DFT results

PBEsol predicts that hexagonal FeZr6Se2 (space group P-62m) has a unit-cell volume (9 atoms) of 168.6 Å³.
r²SCAN gives Hf5O2N5 (space group C2/m) a volume of the conventional unit cell of 278.6 Å³, a number of atoms in the cell of 24 and a volume per atom of 11.61 Å³.
r²SCAN gives RbInTe (space group P21/m) a cell volume of 238.5 Å³, a number of formula units Z of 2 and a volume per atom of 39.74 Å³.
PBEsol gives InGa2Al2Sb5 (space group R3m) a unit cell volume (hexagonal axes) of 901.6 Å³ and a number of atoms in the cell of 30.
PET-MAD-S 1.6 (machine-learned potential) gives tetragonal ZnRu3Si2 (space group P4/mmm) a volume of the conventional unit cell of 75.95 Å³, a number of atoms in the cell of 6 and a volume per atom of 12.66 Å³.
LDA gives tetragonal SnTiBa2S6 (space group P4mm) (remark: doubtful: it relaxed to a cell whose proportions differ from the given one's by over 8%) a unit cell volume of 233.2 Å³, a number of formula units Z of 1 and a volume per atom of 23.32 Å³.
r²SCAN gives monoclinic Pb5SrSe6 (space group C2/m) a cell volume V of 715.2 Å³ and a number of formula units Z of 2.
LDA gives orthorhombic Sn5In3 (space group Pmmm) a unit cell volume of 205.6 Å³ and a number of atoms in the cell of 8.
PET-OMAD-S (machine-learned potential) predicts that rhombohedral In2HgSe2 (space group R-3m) (remark: doubtful: it relaxed to a cell whose proportions differ from the given one's by over 8%) has a cell volume V (hexagonal axes) of 452.2 Å³ and a number of atoms in the cell of 15.
GFN1-xTB (tight binding) predicts that orthorhombic AlGa2P3 (space group Imm2) has a unit cell volume (Z = 2) of 265.4 Å³.
PBE0 predicts that tetragonal Na3SbS4 has a conventional cell volume (Z = 2) of 377.6 Å³ and a volume per atom of 23.60 Å³.
vdW-DF2 predicts that Mg3ZnSe4 (space group P-43m) has a unit-cell volume (8 atoms) of 218.1 Å³ and a volume per atom of 27.26 Å³.